Computed values

Crystal  Symmetry  System  Theory  Work function [eV]
Sc₂TcNi  P4/mmm  (211) facet  r2SCAN meta-GGA  3.26
ThCr2Si2-type PrCo₂P₂  -  (103) facet, Co termination above P  r2SCAN meta-GGA  3.79
ZrIr₂  Fd-3m  (100) facet  r2SCAN meta-GGA  4.20
Ti4Ni2O  Fd-3m  (100) surface, ending in 2 Ni over Ti  r2SCAN meta-GGA  4.06